Computed values

| compound | symmetry | theory | remark | result |
|---|---|---|---|---|
| MgSO3·5H2O | P1 | r2SCAN+rVV10 | - | unit-cell volume (Z = 1) 168.4 Å³ |
| Tl2SnS3 | C2/m | PBE+D3 | D3 may have made this false | unit-cell volume 674.6 Å³; number of atoms in the cell 24 |
| Mg22Ti6O27 | Cmmm | DFT (r2SCAN) | - | volume of the conventional unit cell 1044 Å³; number of atoms in the cell 110 |
| W | Im-3m | MACE-MPA-0 (machine-learned potential) | - | volume of the conventional unit cell 32.00 Å³; number of atoms in the cell 2; volume per atom 16.00 Å³ |